Simulation summary

compound  symmetry  functional  remark  result  experiment
Fm-3m Au(111) on F-43m GaP(111)B  -  r2SCAN+rVV10 with HSE06 band edges  this method failed a lab check: a barrier's change between two metals on one substrate  Φ_Bn 1.41 eV; Φ_Bp 0.80 eV  Au on GaP: Schottky barrier for electrons 1.3 eV (300 K, n-type; average where reported values spread), Schottky barrier for holes 0.72 eV (300 K)
FeNO₄  C2  PBEsol+SOC  -  net magnetic moment μ 0.00 μB per atom  -
Li₃As  P6₃/mmc  r2SCAN with spin–orbit coupling  The undoped crystal's own electrons and holes change the coefficient by 10 μV/K or more up to 10¹⁸ per cm³ at 900 K, and the second set's often at heavier doping and lower temperature too. Those values hang on the gap, and on giving electrons and holes the same relaxation time. r2SCAN usually makes a gap too narrow. HSE06 gives these bands a gap of 1.08 eV  thermoelectric power of the undoped crystal at 600 K with density-of-states scattering -688 uV/K; thermoelectric power of the undoped crystal at 900 K with density-of-states scattering -514 uV/K  -
amorphous Ti61W18Co15Mo6  -  DFT-r2SCAN  a learned potential made the glass; some cells are partly ordered  mass per unit volume 8.11 g/cm3  -